DFT results

We ran DFT-PBEsol on KTaO3 (Pm-3m) and found that its volume of the conventional unit cell (5 atoms) is 63.53 Å³.
We ran OFR2 on cubic Pu (Fm-3m, cubic) (remark: not the ground state) and found that its unit cell volume (4 atoms) is 82.99 Å³.
We ran DFT-r2SCAN on rhombohedral CdHgZn5Se7 (R3m, rhombohedral) and found that its cell volume V (hexagonal axes) is 1027 Å³ and its number of formula units Z is 3.
We ran B3LYP on Heusler Ru2TiSi and found that its unit cell volume (Z = 4) is 216.6 Å³.
When trigonal SrCaCd2Sn2 (P3m1, trigonal) is calculated with DFT-HSE06, the unit cell volume (6 atoms) is 167.9 Å³ and the volume per atom is 27.99 Å³.
We ran DFT-r2SCAN on trigonal WSiP3 (P-3m1, trigonal) and found that its unit cell volume is 183.7 Å³ and its number of atoms in the cell is 10.
When rhombohedral HfV2C2 (R-3m, rhombohedral) is calculated with PET-OMAD-S (machine-learned potential), the unit cell volume (hexagonal axes, Z = 3) is 169.7 Å³.
When monoclinic PtPd8Zn2 (C2/m, monoclinic) is calculated with DFT-r2SCAN, the cell volume (Z = 2) is 323.6 Å³ and the volume per atom is 14.71 Å³.
We ran DFT-r2SCAN on cubic Ca3PCl3 and found that its volume of the conventional unit cell (7 atoms) is 183.9 Å³.
When Rb2BeSiS4 (C2) is calculated with DFT-PBE, the volume of the unit cell is 439.4 Å³ and the number of formula units Z is 2.
When rhombohedral TiHf2NbC4 (R3m, rhombohedral) is calculated with PET-OMAD-S (machine-learned potential), the volume of the unit cell (hexagonal axes, Z = 3) is 271.9 Å³.
When tetragonal Sc2Se2Te (I-4m2, tetragonal) is calculated with DFT-PBEsol, the unit-cell volume is 279.1 Å³ and the number of atoms in the cell is 10.
We ran DFT-r2SCAN on monoclinic In3Te4 (C2/m, monoclinic) and found that its volume of the conventional unit cell (Z = 2) is 443.2 Å³.
When MnZnO2 (P-4m2) is calculated with DFT (LDA), the volume of the unit cell is 47.82 Å³ and the number of atoms in the cell is 4.
When rhombohedral Ta4HfSSe9 (R3m, rhombohedral) is calculated with rVV10, the unit cell volume (hexagonal axes) is 1040 Å³, the number of formula units Z is 3 and the volume per atom is 23.11 Å³.
We ran PET-OMAD-S (machine-learned potential) on orthorhombic V2TaNbC4 (Pmmm, orthorhombic) and found that its cell volume is 80.04 Å³ and its number of formula units Z is 1.